Mg3S2Se (R3m) by DFT (PBEsol) -> CBM effective mass 0.23 m_0
Au2CaSr (Amm2) by r2SCAN meta-GGA -> plasma frequency ω_p 4.34 eV, rms Fermi velocity ⟨v_F²⟩^(1/2) 5.42 ×10⁵ m/s, ρλ 16.4 ×10⁻¹⁶ Ω m², lowest plasma frequency ω_p 3.88 eV, maximum plasma frequency 5.13 eV, figure of merit ρλ along the optimal transport axis 13.0 ×10⁻¹⁶ Ω m²
HfO4Zr (P-4m2), XPS Hf 4f7/2 signal by HSE06 hybrid DFT -> core-electron binding energy (CEBE) measured from the VB top 13.51 eV
titanite-type AlCaO5Ta, F replacing O (F_O), 4e position (0, 0.07, 0.25), grown under conditions most conducive to this defect by r²SCAN with HSE06 band edges (remark: further charges may be stable) -> E_form (E_F at midgap) -0.79 eV
PtTe4Ti (P2/m) by r²SCAN+D3(BJ) -> average volume per atom 26.8 Å^3/atom
lanthanum monosulfide (100) [Fm-3m]/pentatitanium trisilicide (10-10) [P6_3/mcm] interface by r²SCAN+rVV10 -> W_sep 2.38 J m-2, minimum atom–atom distance between film and substrate 2.45 angstrom, work function difference (LaS minus Ti5Si3) -1.61 eV
HfRuIrIn (F-43m) by r2SCAN meta-GGA -> interband contribution to ε_2 at 3 eV 17, interband contribution to ε_2 at 5 eV 18
melt-quenched amorphous O-Te (33.3 at.% Te, balance O), As replacing Te (As_Te), averaged over sites by HSE06 hybrid DFT (remark: this method failed its lab check; a learned potential made the glass) -> effective electron–electron correlation energy U (charge state 0) -1.70 eV
CuLi4O18P6 (P1) by r²SCAN+U -> EFG tensor eigenvalue V_zz for Cu -18.5 ×10²¹ V/m², η_Q(Cu) 0.13, unsigned quadrupole coupling constant (QCC) of Cu 98.6 MHz, highest zero-field quadrupole resonance frequency of the Cu nuclei 49.5 MHz
BiOSc2 (P4/nmm) by r2SCAN meta-GGA -> ⟨ε_2^inter⟩ (λ = 800–2500 nm) 6.1, mean absorption cross section per unit volume of a small sphere in water at wavelengths from 700 to 1350 nm 3.9 μm² per μm³, mean absorption cross section per unit volume of a small sphere in water at wavelengths from 400 to 700 nm 11.8 μm² per μm³
Co8Ir2NiPt (C2) by r2SCAN meta-GGA -> total magnetic moment per atom 1.42 μB per atom
AgCuGeTe4Zn (I-4), -1.5% equibiaxial strain in (001) by MACE-MPA-0 (machine-learned potential) -> E_strain 1.703 meV atom⁻¹, mean in-plane stress σ_∥ (positive = tensile) -0.606 GPa